| crystal | space group | case | functional | result |
|---|---|---|---|---|
| Ti3Pt2PdZnIn2 | Amm2 | neutral Zn-on-Ti antisite (site 2 of 2), 27-atom cell, from the pure elements | PBEsol | formation enthalpy 1.21 eV |
| Zr3Si2 | P4/mbm, No. 127 | (210) facet | r2SCAN | surface formation energy 2.23 J/m² |
| Ru3LuO9 | P21/m, No. 11 | - | r2SCAN | Lu 5d electron count per atom (filled states) 1.1; occupied Lu 5d band center relative to the valence band maximum -4.38 eV; Lu 4f electron count per atom (filled states) 14; occupied Lu 4f band center relative to the valence band maximum -3.01 eV; Ru 4d electron count per atom (filled states) 5.6; occupied Ru 4d band center relative to the valence band maximum -4.47 eV |
| BaCuN | C2/c | - | r2SCAN | wavelength of the dip in R(λ) 450 nm; reflectance at the dip 24 % |